DFT results

compound, symmetry, functional, result
CuMg24Cd7O31F, Cm, r2SCANh, conventional cell volume 1628 Å³; number of atoms in the cell 128; volume per atom 12.72 Å³
Gd4Mn3Ga8Sn8, P4/mmm, PBE+U, unit cell volume (Z = 1) 496.1 Å³
rock-salt cadmium sulfide, -, PBE, conventional cell volume (Z = 4) 166.4 Å³
Fe3NiAsP, Pmn21, PBEsol, cell volume V (12 atoms) 135.1 Å³
CoPS4, C2/m, r2SCAN+rVV10, unit cell volume (Z = 2) 206.2 Å³
KPbAsCl6, P312, r2SCAN+rVV10, cell volume (Z = 1) 274.5 Å³; volume per atom 30.50 Å³
MgScCu3Ag, R3m, r2SCAN, "unit cell volume (hexagonal axes, Z = 3) 279.1 Å³"
niobium nitride, Fm-3m, MS2, volume of the unit cell (Z = 4) 85.04 Å³; volume per atom 10.63 Å³